Simulation summary

When Pt5SnP in P4/mmm, No. 123 is calculated with HISS, the calculated bandgap is 0.00 eV.

We ran r²SCAN on W2Rh3Ir3 in Pm, No. 6 and found that its average net Bader charge per W atom is 1.24 e, its average net Bader charge per Rh atom is -0.26 e and its average net Bader charge per Ir atom is -0.56 e.

We ran r²SCAN on CsP4N7 in Pnma, No. 62 and found that its P–N nearest-neighbor distance is 1.57 angstrom and its Cs–N nearest-neighbor distance is 3.02 angstrom.

We ran HSE06 with spin–orbit coupling on p-type transport in YOF in Pnma, No. 62 and found that its highest power factor normalised by the relaxation time at 300 K is 14 ×10¹⁰ W/(m K² s), its highest power factor normalised by the relaxation time at 600 K is 32 ×10¹⁰ W/(m K² s) and its highest power factor normalised by the relaxation time at 900 K is 36 ×10¹⁰ W/(m K² s).

When Zr2CrIr2CuAl2 in P-4m2, No. 115 is calculated with r²SCAN, the saturation magnetic polarisation Js is 0.28 T and the P(EF) is 99 %.

We ran LDA (VWN) on NaCl-type PuBi and found that its net magnetization is 2.53 μB per atom.

We ran r²SCAN on BaCaCu2Si2 in P-3m1, No. 164 and found that its barium 5d density of states at the Fermi energy per eV per barium atom is 0.44, its calcium 3d density of states at the Fermi energy per eV per calcium atom is 0.41, its copper 3d density of states at the Fermi energy per eV per copper atom is 0.24 and its silicon 3p density of states at the Fermi energy per eV per silicon atom is 1.22.

We ran GGA-PBEsol on bct In (biaxially strained by +1.5% in the (100) plane) and found that its electrical resistivity at 300 K is 8.5 uOhm cm. Experiment gives unstrained In (face-centred tetragonal, I4/mmm) a resistivity of 8.8 μΩ cm.